{"compound": "Y2MoCrSi2C", "space_group": "Cm", "system": "(001) surface, ending in Si over Y and Cr and, on the other side, ending in Si over Y and Mo", "method": "r²SCAN", "mean surface energy [J/m²]": 1.44, "mean tensile surface stress averaged over directions [N/m]": 1.0}
{"compound": "Rh3PtB", "space_group": "C2/m", "method": "r²SCAN", "field gradient Vzz (B) [×10²¹ V/m²]": -0.05, "quadrupole coupling size (B) [MHz]": 0.048, "highest NQR line (B) [MHz]": 0.024}
{"compound": "rhombohedral SrTi(BO3)2", "space_group": "#148", "method": "Boltzmann equation in r2SCAN", "share of the lattice thermal conductivity that is tunnelling between modes at 300 K by the Boltzmann equation in r2SCAN [%]": 6.73, "ratio of the best direction's lattice thermal conductivity to the worst's at 300 K by the Boltzmann equation in r2SCAN": 1.93, "lattice thermal conductivity in its worst direction at 300 K by the Boltzmann equation in r2SCAN [W/(m K)]": 3.41, "mean width of the phonons, as a share of their frequency, at 300 K by the Boltzmann equation in r2SCAN [%]": 2.26, "mean lattice thermal conductivity at 300 K by the Boltzmann equation in r2SCAN [W/(m K)]": 5.52, "mean lattice thermal conductivity in r2SCAN at 300 K in grains of 20 nm [W/(m K)]": 2.89}
{"compound": "2D heterostructure MoxW1−xTe2 (x = 0.75)/GaS", "method": "r2SCAN+rVV10 with HSE06 band edges", "electron barrier from the lower sheet into the upper [eV]": -0.125}
{"compound": "monoclinic MgPdPt4 intermetallic", "space_group": "#11", "method": "r²SCAN", "states at the Fermi level [per eV per atom]": 1.03}
{"compound": "orthorhombic Ta4BTe8", "space_group": "#55", "system": "Br_i defect", "method": "r2SCAN+rVV10", "binding energy of one added Br atom [eV]": -0.30, "volume that one added Br atom takes up [Å³]": 82.1, "change of the cell's net moment with one Br atom added [μB]": 0.00}
{"compound": "hexagonal lutetium thallium carbide (Lu2TlC)", "space_group": "#194", "method": "r²SCAN", "interband ε2 (3 eV)": 7.6, "interband ε2 (5 eV)": 7.4}
{"compound": "tetragonal TaO2(100)/tetragonal Ti3Ge(101) junction", "method": "r2SCAN+rVV10", "work of separation [J/m²]": 2.67, "shortest distance across [Å]": 1.90, "contact potential [eV]": 0.92}
{"compound": "RbMnAsO", "space_group": "Pmc21", "method": "r²SCAN", "energy above hull [meV/atom]": 222, "cohesive energy [eV/atom]": 3.47, "density [g/cm³]": 4.32}
{"compound": "tetragonal Ga2TeSe4", "space_group": "#87", "system": "O_Se defect", "method": "r2SCAN+rVV10 with HSE06 band edges", "remark": "further charges may be stable", "unpaired electrons (charge +1)": 1, "unpaired electrons (charge 0)": 0.00, "unpaired electrons (charge -2)": 0.00}
{"compound": "cubic La12Fe6Bi intermetallic", "space_group": "#204", "method": "r²SCAN", "formation energy [eV/atom]": 0.02}
{"compound": "Sr2La2O5", "space_group": "C2/c", "method": "r2SCAN, harmonic", "lowest optical phonon at Γ (negative if imaginary) by r2SCAN [cm⁻¹]": 7, "highest phonon at Γ without the LO shift by r2SCAN [cm⁻¹]": 512, "lowest phonon among the waves that double the cell (negative if imaginary) by r2SCAN [cm⁻¹]": 6, "most imaginary phonon (negative, or 0 if there is none) by r2SCAN [cm⁻¹]": 0, "top of the phonon spectrum by r2SCAN [cm⁻¹]": 514, "mean phonon frequency by r2SCAN [cm⁻¹]": 232}
{"compound": "rhombohedral barium indium oxide (Ba3In4O9)", "space_group": "#148", "method": "r²SCAN", "lowest optical phonon at the zone centre (negative if imaginary) [cm⁻¹]": -75.87, "mean electronic relative permittivity": 4.302, "long-wavelength refractive index (mean over directions)": 2.074, "birefringence (extraordinary less ordinary index)": 0.045}
{"compound": "tetragonal YPd14Sn intermetallic", "space_group": "#123", "method": "r²SCAN", "electrons per atom (filled shells, Sn 5p)": 2.5, "band centre from the Fermi level (filled shells, Sn 5p) [eV]": -4.17}
{"compound": "rhombohedral ordered RbIn0.5Ga0.5F3", "space_group": "#148", "method": "r²SCAN", "hole mass (in the ab plane) [m_e]": 2.1, "hole mass (along c) [m_e]": 2.4}
{"compound": "Ba2(C3O3N3)(OCN)", "space_group": "P-1", "system": "at 300 K", "method": "r²SCAN", "frequency below which heat is carried (50%) [cm-1]": 39}